Within r2SCAN, CrNi3Pt (C2/m) is found to have a nearest neighbours (Cr–Cr) of 2.44 Å, a nearest neighbours (Ni–Ni) of 2.46 Å and a nearest neighbours (Ni–Pt) of 2.50 Å.